Computed values

tetragonal Zr2CrPd (space group P4/mmm) by r²SCAN => elastic constant C11 186 GPa, elastic constant C12 77.1 GPa, elastic constant C13 94.6 GPa, elastic constant C33 139 GPa, elastic constant C44 54.9 GPa, elastic constant C66 47.1 GPa
kesterite Cu2ZnGeS4 (space group I-4), at 300 K by r²SCAN => cubic anharmonic force as a percentage of the harmonic force at classical thermal displacements 20, percentage contribution of four-phonon processes to the scattering of heat-carrying phonons 13, coherence contribution to lattice thermal conductivity in percent 2
tetragonal InGeSbO6 (space group P42nm) by r²SCAN => shear elastic modulus 104 GPa, Young's modulus E 268 GPa, Poisson's ratio σ 0.29, crystallographic density Dx 6.69 g/cc, bulk modulus 209 GPa, universal anisotropy index A^U 1.4
BiIn2S4 (space group Imma) by r2SCAN+rVV10 => shear elastic modulus 9.7 GPa, Young's modulus E 27.7 GPa, Poisson's ratio σ 0.42, crystallographic density Dx 5.25 g/cc, bulk modulus 60.6 GPa, universal anisotropy index A^U 0.51
tetragonal CsAuI3 perovskite (space group I4/mmm) by r2SCAN+rVV10 => effective mass of electrons 0.20 m0
ReB2-type RuB2 (space group P63/mmc), +2% uniaxial strain along [0001], other dimensions held by r2SCAN-L (remark: doubtful) => near-Fermi-level density of states (DOS, window half-width ≈ 0.2 eV) 0.403 states/eV per atom
Sc3FeC4 (space group Immm), (101) surface, ending in Sc over Sc and 2 C by r²SCAN => workfunction 3.19 eV
tetragonal Ca2RhAg (space group P4/mmm) by r²SCAN => imaginary part of the dielectric constant due to interband transitions at 0.5 eV 52, imaginary part of the dielectric constant due to interband transitions at 0.75 eV 54, imaginary part of the dielectric constant due to interband transitions at 1 eV 60, imaginary part of the dielectric constant due to interband transitions at 1.25 eV 33, imaginary part of the dielectric constant due to interband transitions at 1.5 eV 20, imaginary part of the dielectric constant due to interband transitions at 2 eV 9.0
AgPb2Br5 (space group C2/c), electrons by HSE06 + SOC => S (600 K, doping 1e+18 cm⁻³) -697 μV/K, S (600 K, doping 1e+19 cm⁻³) -498 μV/K, S (600 K, doping 1e+20 cm⁻³) -300 μV/K, S (600 K, doping 1e+21 cm⁻³) -104 μV/K
monoclinic Ag3AuCl8 (space group C2/m) by HSE06 => theoretical minimum vertical gap between the valence and conduction bands 0.99 eV
monoclinic ThS2Cl2 (space group C2/m) by r2SCAN+rVV10 => atomic volume 28.1 Å3/atom
orthorhombic Rb2Cu2ZrTe4 (space group C222) by r2SCAN+rVV10 => atomic volume 31.2 Å3/atom
tetragonal Mg2Ir5ZnP2 (space group P4/mbm) by r²SCAN => CIE L* 79, CIELAB a* (+ red, − green) -1, CIELAB b* 5, chroma (C*ab) 5
hexagonal TiCoSi (space group P-62m), +2.4% [11-20] uniaxial strain by PBEsol => atomic volume 12.7 Å3/atom
Li7Mg6 (space group R-3m) by r²SCAN => magnetic moment per atom 0.00 μB/atom
orthorhombic NaPdPtO4 (space group Imma) by HSE06 => largest magnitude of the magnetisation integrated over one Pd-centred atomic sphere 0.56 μB, largest magnitude of the magnetisation integrated over one O-centred atomic sphere 0.16 μB
monoclinic Na2ScSbTe4 (space group P2/m) by revTPSS (remark: doubtful: it includes the strain energy of another functional's geometry) => enthalpy of formation -0.88 eV atom⁻¹
perovskite gadolinium chromite by r2SCAN+U => electron effective mass along the b axis 1.3 m0, effective electron mass in the c direction 1.3 m0, a-axis electron effective mass 1.3 m0
triclinic Y2MoO3(SeO3)3 (space group P-1), Mg at the Y position, 2i site, fractional coordinates 0.27, 0.36, 0.49, growth regime where this defect forms most readily by r2SCAN with HSE06 band edges => ΔHf (EF = E_VBM + Eg/2) 0.95 eV
orthorhombic MgIrSn (space group Pnma) by r²SCAN => mean Bader charge on magnesium atoms 1.59 e, mean Bader charge on iridium atoms -1.85 e, mean Bader charge on tin atoms 0.26 e
cubic Pb4Os6O19 (space group I23) by r²SCAN => average interband ε2 from 800 to 2500 nm 13.3, spectrally averaged (700–1350 nm) volume-normalised absorption of a small nanosphere in water 7.1 μm² per μm³, spectrally averaged (400–700 nm) volume-normalised absorption of a small nanosphere in water 18.3 μm² per μm³
cubic Cs2LiGdI6 (space group Fm-3m) by r2SCAN+rVV10 => unsigned on-site spin magnetic moment (Gd, w/ SOC) 6.97 μB, total spin magnetic moment with spin-orbit coupling 6.98 μB per formula unit
orthorhombic TlIrOsO6 (space group Imma) by r²SCAN => distance between the nearest osmium and oxygen atoms 1.87 Å, distance between the nearest iridium and oxygen atoms 1.92 Å, distance between the nearest thallium and oxygen atoms 2.79 Å
monoclinic CuV2(P2O7)2 (space group P21/c) by HSE06 => theoretical Eg 2.55 eV
L10 FePt (space group P4/mmm), at 300 K by r²SCAN => heat-carrier mean free path (median) 16 nm, median group velocity of heat-carrying phonons 2.3 km s⁻¹, median phonon lifetime (heat-carrying modes) 6.2 ps
rhombohedral Mn3PtTe8 (space group R-3m) by r2SCAN + SOC => MAE density 2.87 MJ/m³, E_MCA 1.9 meV per magnetic atom, μ₀H_a 22 T, magnetic hardness parameter κ 5.69, theoretical (BH)_max 22 kJ/m³, spin magnetization μ₀M 0.33 T
orthorhombic HoPd2Ge (space group Pnma) by r²SCAN => atomic volume 18.0 Å3/atom
orthorhombic HfBi (space group Cmcm), (010) surface plane by r2SCAN+rVV10 => workfunction 4.34 eV
Zn12InAl6 (space group R-3m) by r²SCAN => Fermi-level density of states 0.35 per eV per atom
tetragonal Sr2AgSn (space group P4/mmm) by r²SCAN => Sr 4d projected DOS at the Fermi level (states/eV per Sr atom) 0.39, Ag 4d projected DOS at the Fermi level (states/eV per Ag atom) 0.013, Sn 5s projected DOS at the Fermi level (states/eV per Sn atom) 0.034, Sn 5p projected DOS at the Fermi level (states/eV per Sn atom) 0.42
Sr4SeTe3 (space group Cmmm) by SevenNet-l3i5 (machine-learned potential) => bulk modulus B 33 GPa
trigonal NaPdInF6 (space group P-31c) by HSE06 => theoretical Eg 4.23 eV